Task: estimate the DFT (r2SCAN) result for Sc6Ru5Zn (space group Immm).
Answer: C44 51.9 GPa, C55 74.2 GPa and C66 50.9 GPa

Q: What does isotropic Eliashberg theory in r2SCAN give for Mo2B3 (space group P63/mmc)?
A: The isotropic Eliashberg T_c (r2SCAN, SOC-corrected where applicable) is 9.6 K.